{"formula": "SnSi7", "sg": "P-43m, no. 215", "xc": "DFT (PBE)", "volume of the unit cell [Å³]": 176.9, "number of atoms in the cell": 8}